DFT results

Ba₂ZnSb₂ (110) [Ibam] covered by Zn₂SnO₄ (001) [Imma] [spinel (100)] / r2SCAN+rVV10 with HSE06 band edges / valence band offset of the film with respect to the substrate -2.83 eV / conduction band offset of the film with respect to the substrate -0.634 eV
SrTiO₃ (100) [Pm3̄m] covered by SrZrO₃ (101) [Pnma], coincidence cell 2 / r2SCAN+rVV10 (remark: this method missed its lab check) / valence band offset of the film with respect to the substrate -0.42 eV / conduction band offset of the film with respect to the substrate 1.61 eV [experiment: the interface of SrZrO3 with SrTiO3: valence band offset = 0.5 eV (SrTiO3's edge is the higher)]
InGaAs₂ (112) [P4̄m2] [zincblende (110)] covered by AgInS₂ (110) [I4̄2d], coincidence cell 2 / r2SCAN+rVV10 with HSE06 band edges (remark: not checked against measurements) / valence band offset of the film with respect to the substrate -0.95 eV / conduction band offset of the film with respect to the substrate -0.06 eV
Cmc21 Y3GaO6(110) on C2/c Ta2O5(100) / r2SCAN+rVV10 with HSE06 band edges / valence band offset of the film with respect to the substrate 1.09 eV / conduction band offset of the film with respect to the substrate 1.84 eV